First-principles data

Formula & Symmetry & Theory & Result \\
\hline
CuMn₃O₄ & R3̄m & MACE-MPA-0 (machine-learned potential) & volume of the conventional unit cell (hexagonal axes) 265.3 Å³; number of atoms in the cell 24 \\
Sc3UN4 & I4/mmm & r2SCAN meta-GGA & volume of the conventional unit cell 196.3 Å³; number of atoms in the cell 16 \\
Cd₂PbS₃ & Imm2 & r2SCAN meta-GGA & volume of the conventional unit cell (Z = 2) 340.7 Å³ \\
CoIrTa & P6₃/mmc & DFT (PBEsol) & volume of the conventional unit cell (Z = 2) 81.84 Å³ \\